With r²SCAN+rVV10, we obtain for europium hydroxide (Eu(OH)$_{3}$) [Pmn2$_{1}$, #31] a calculated direct gap E$_{g}$^dir of 0.77 eV. With HSE06, we obtain for BeIn2Se4 [I-42m] a calculated direct gap E$_{g}$^dir of 1.96 eV. With HSE06, we obtain for Sr$_{2}$LiNCl$_{2}$ [P$\bar{3}$m1, #164] a calculated direct gap E$_{g}$^dir of 3.21 eV. Calculations on LuSF [P4/nmm, #129] with HSE06 yield a calculated direct gap E$_{g}$^dir of 2.33 eV. With PBE, we obtain for BeC$_{2}$N$_{4}$H$_{2}$ [Cc, #9] a calculated direct gap E$_{g}$^dir of 4.40 eV. Calculations on NbRb$_{2}$HO$_{3}$ [I4mm, #107] with HSE06 yield a calculated direct gap E$_{g}$^dir of 3.13 eV, a crystallographic density D$_{x}$ of 4.42 g/cm³ and an energy relative to competing phases of 17 meV/atom. Calculations on GaYF$_{6}$ [Fm$\bar{3}$m, #225] with r²SCAN yield a calculated direct gap E$_{g}$^dir of 7.61 eV. Calculations on K2BeSe2 [Ibam] with HSE06 yield a calculated direct gap E$_{g}$^dir of 3.98 eV. With HSE06, we obtain for thallium formate (TlHCO$_{2}$) [C2/c, #15] a calculated direct gap E$_{g}$^dir of 4.35 eV. With r²SCAN+rVV10, we obtain for K3PS4 [Pnma] a calculated direct gap E$_{g}$^dir of 3.37 eV. Calculations on Zn2SiS4 [Pmn21] with r²SCAN+rVV10 yield a calculated direct gap E$_{g}$^dir of 3.68 eV. With HSE06, we obtain for KBiF4 [P21/m, no. 11] a calculated direct gap E$_{g}$^dir of 6.52 eV. With HSE06, we obtain for Tl3(SeO3)F [R3m] a calculated direct gap E$_{g}$^dir of 3.28 eV. With HSE06, we obtain for Bi$_{3}$IrRh$_{2}$Zr$_{3}$ [Imm2, #44] a calculated direct gap E$_{g}$^dir of 1.51 eV. With HSE06, we obtain for NaInC$_{2}$O$_{6}$ [P2/c, #13] a calculated direct gap E$_{g}$^dir of 5.17 eV and a crystallographic density D$_{x}$ of 3.62 g/cm³. With r²SCAN+rVV10, we obtain for InBr2F [C2/m] a calculated direct gap E$_{g}$^dir of 3.39 eV. With HSE06, we obtain for InCdLiO$_{3}$ [C2/m, #12] a calculated direct gap E$_{g}$^dir of 2.69 eV. Calculations on SnCuRb$_{3}$O$_{5}$ [P2$_{1}$/m, #11] with HSE06 yield a calculated direct gap E$_{g}$^dir of 2.38 eV. Calculations on silver bismuth telluride (AgBiTe$_{2}$) [P2$_{1}$2$_{1}$2$_{1}$, #19] with HSE06 yield a calculated direct gap E$_{g}$^dir of 1.03 eV. Experiment gives AgBiTe2 (rocksalt (B1), Fm-3m) a band gap of 0.3 eV. With r²SCAN, we obtain for vanadium dioxyfluoride (VO$_{2}$F) [Pc, #7] (non-spin-polarized) a calculated direct gap E$_{g}$^dir of 2.02 eV. Calculations on ordered Ba$_{0.5}$Sr$_{0.5}$S [R$\bar{3}$m, #166] with HSE06 yield a calculated direct gap E$_{g}$^dir of 3.53 eV, a crystallographic density D$_{x}$ of 3.99 g/cm³ and an energy relative to competing phases of 13 meV/atom. With HSE06+D3, we obtain for HgH$_{2}$PO$_{4}$ [P$\bar{1}$, #2] a calculated direct gap E$_{g}$^dir of 4.58 eV, a crystallographic density D$_{x}$ of 4.84 g/cm³ and an energy relative to competing phases of 12 meV/atom. In the lab, HgH2PO4 (P21/c) shows a density of 4.7 g/cm³ (single crystal). With r²SCAN+U+rVV10, we obtain for LiMnO2 [Cmc21] a calculated direct gap E$_{g}$^dir of 1.98 eV. With HSE06, we obtain for BaScInBr6 [P21] a calculated direct gap E$_{g}$^dir of 3.56 eV.